DFT results

## tetragonal CaTiO3 in I4/mcm
HSE06+BSE results
binding energy of the lowest direct exciton: 0.491 eV
refractive index at 589 nm with excitons: 2.474
experimental value: CaTiO3 (Pnma): refractive index 2.35 (average index)